DFT results

compound, functional, largest clamped film e31f [C/m²], largest harvesting figure [GPa]
alpha-ZrW₂O₈, r²SCAN, 0.25, 0.6